First-principles data

| Formula | Symmetry | Case | Functional | Transition level above valence band (0/-1) [eV] | Transition level below conduction band (0/-1) [eV] |
|---|---|---|---|---|---|
| SnSr2 | Pnma | substitutional lithium impurity at the strontium site, Wyckoff site 4c, atomic coordinates 0.15, 0.25, 0.57 | HSE06 | 0.01 | 0.58 |